Simulation summary

We ran HSE06 on Sc<sub>2</sub>Se<sub>3</sub> (Immm, orthorhombic) and found that its volume of the unit cell (Z = 2) is 339.9 Å³. We ran PBE on spinel ZnCo<sub>2</sub>O<sub>4</sub> and found that its volume of the conventional unit cell (Z = 8) is 541.5 Å³. We ran PBE on half-Heusler ZrPtPb and found that its unit cell volume (Z = 4) is 275.4 Å³ and its volume per atom is 22.95 Å³. We ran PET-OMat-S (machine-learned potential) on Ti<sub>4</sub>N (Pm-3m, cubic) and found that its conventional cell volume (Z = 1) is 72.49 Å³ and its volume per atom is 14.50 Å³.